Simulation summary

BaCo2SbBi (space group P4/nmm) by DFT-PBE => magnetic moment per formula unit 0.00 μB
FeNbTa4 (space group C2/m) by rMS-RPBEl => magnetic moment 0.36 μB per formula unit